crystal & space group & theory & remark & total spin moment [μB per formula unit] \\
\hline
Cs₂₆B₂P₆Te₇ & P3̄, no. 147 & r2SCAN & - & 0.00 \\
La₃Mg₇Tl₄ & Immm, no. 71 & r2SCAN & - & 0.00 \\
TiPO₃F₃ & Pca2₁, no. 29 & r2SCAN+rVV10 & - & 0.00 \\
Na₂Li₂MgP₂ & R3̄m, no. 166 & r2SCAN+rVV10 & - & 0.00 \\
LiLuCr₂O₆ & Pmn2₁, no. 31 & PBE+U & another spin order may be lower & 4.0 \\
Mn₃B₂HfO₈ & Pmc2₁, no. 26 & PBE+U & another spin order may be lower & 5.00 \\
KCdGeAs₂ & P1̄, no. 2 & r2SCAN+rVV10 & - & 0.00 \\
RbThTeF₃ & P3m1, no. 156 & r2SCAN & - & 0.00 \\
MnCoAl₂ & P4₂/mmc, no. 131 & r2SCAN & - & 1.94 \\
ScTi₄In₅ & P4/mmm, no. 123 & r2SCAN & - & 0.27 \\
LaMg₂P₂ & P3̄m1, no. 164 & PBE & - & 0.00 \\
CoV & Pm3̄m, no. 221 & HSE06 & - & 1.99 \\
YbLuCo₄ & I4̄m2, no. 119 & HSE06 & another spin order may be lower & 5.19 \\
NeMoI₃ & P6̄, no. 174 & r2SCAN+rVV10 & - & 0.00 \\
LaRhGeSi & Cmcm, no. 63 & r2SCAN & - & 0.00 \\
AuICl₄ & C2/m, no. 12 & rev-vdW-DF2 & - & 0.00 \\